Compound	Space group	Method	Result
TiAl₅	Cmmm, no. 65	TM	DOS within ~0.4 eV of EF 0.595 states/eV per atom
K2MnFeCl6	I4/m	r2SCAN+U	effective mass of electrons in the (001) plane 1.3 m_0; c-axis electron effective mass 1.3 m_0